Simulation summary

When VO2 (P21/c) is measured, the formation enthalpy is -715.5 kJ/mol, or -2.472 eV/atom (298 K). Calculations on VO2 [Pca21] with r²SCAN+U yield a ΔEf of -2.5 eV atom⁻¹.